CaMnGe2 (space group P21/m, monoclinic) by r2SCAN -> unit cell volume 162.5 Å³, number of atoms in the cell 8
B2 VRu by PBEsol -> unit-cell volume (Z = 1) 26.21 Å³
lead sulphide (PbS) (space group Cmcm, orthorhombic) by rVV10 -> volume of the conventional unit cell (Z = 4) 215.9 Å³
SrIrRh2In4 (space group C2/m, monoclinic) by r2SCAN -> volume of the conventional unit cell 344.8 Å³, number of atoms in the cell 16
TaWMo2C4 (space group P3m1, trigonal) by MACE-MPA-0 (machine-learned potential) -> volume of the conventional unit cell 84.78 Å³, number of atoms in the cell 8
Cu2Ga2S3Se (space group C2, monoclinic) by PBEsol -> unit cell volume (16 atoms) 309.2 Å³, volume per atom 19.32 Å³
KBiNb2O6 (space group I-42m) by r2SCAN -> cell volume (Z = 2) 259.2 Å³
LaCuSb (space group P63/mmc, hexagonal) by r2SCAN -> volume of the conventional unit cell (Z = 2) 148.9 Å³